r2SCAN meta-GGA run on GaPtRhHf (I-4m2) finished: volume of the unit cell (Z = 2) = 125.6 Å³, volume per atom = 15.70 Å³
r2SCAN+rVV10 run on V2O5 (Pnma) finished: cell volume V (Z = 4) = 402.6 Å³
HSE06 hybrid DFT run on AlGaO3 (P21/c) finished: unit cell volume (20 atoms) = 180.8 Å³
r2SCAN meta-GGA run on PdSi (C2/m) finished: unit cell volume (16 atoms) = 243.2 Å³
r2SCAN meta-GGA run on CrHf4N4 (I4/m) finished: conventional cell volume = 219.4 Å³, number of formula units Z = 2
r2SCAN+rVV10 run on Hg5Te4Se (R3m) finished: unit cell volume (hexagonal axes) = 1007 Å³, number of formula units Z = 3
r2SCAN meta-GGA run on V2BeO6 (C2/c) finished: volume of the conventional unit cell (Z = 4) = 541.4 Å³
N12 run on CdMgS2 (R3m) finished: volume of the unit cell (hexagonal axes) = 279.4 Å³, number of formula units Z = 3
DFT-LDA run on Pd2Ta (Immm) finished: unit cell volume = 89.42 Å³, number of atoms in the cell = 6
DFT (PBEsol) run on NiCu (Fdd2) finished: cell volume V (32 atoms) = 346.2 Å³, volume per atom = 10.82 Å³
DFT (PBEsol) run on SrRa2Se3 (Immm) finished: unit cell volume = 426.3 Å³, number of atoms in the cell = 12
DFT-LDA run on SnAuPd2 (Fm-3m) finished: conventional cell volume = 258.4 Å³, number of formula units Z = 4, volume per atom = 16.15 Å³
PBEsol+D3 run on AlGa2Sb3 (P3m1) finished: volume of the conventional unit cell (Z = 1) = 172.3 Å³
r2SCAN meta-GGA run on In4AlP2Sb3 (Imm2) finished: volume of the conventional unit cell = 598.4 Å³, number of formula units Z = 2
vdW-DF2 run on CsCl-type AuTm finished: unit cell volume (2 atoms) = 48.46 Å³, volume per atom = 24.23 Å³
r2SCAN meta-GGA run on W2LaRbO8 (C2/m) finished: unit cell volume = 706.1 Å³, number of formula units Z = 4, volume per atom = 14.71 Å³
r2SCAN meta-GGA run on GaIrLaSi (Cmcm) finished: volume of the unit cell = 324.2 Å³, number of formula units Z = 4
DFT (PBE) run on RhUB (P63/mmc) finished: unit cell volume (6 atoms) = 91.56 Å³
DFT (PBEsol) run on Ta2HfC (Amm2) finished: unit cell volume (8 atoms) = 124.9 Å³
DFT (PBEsol) run on Ag2SiS3 (Cmc21) finished: unit-cell volume = 492.8 Å³, number of atoms in the cell = 24
revPBE run on RuTiP (P-62m) finished: cell volume = 125.8 Å³, number of atoms in the cell = 9, volume per atom = 13.98 Å³
r2SCAN meta-GGA run on Ni3As2 (P-4m2) finished: cell volume V = 68.45 Å³, number of formula units Z = 1
r2SCAN meta-GGA run on In3CdBa (I-4m2) finished: unit cell volume = 294.3 Å³, number of formula units Z = 2
r2SCAN+rVV10 run on In3Se2S2 (C2/m) finished: conventional cell volume (14 atoms) = 329.6 Å³, volume per atom = 23.54 Å³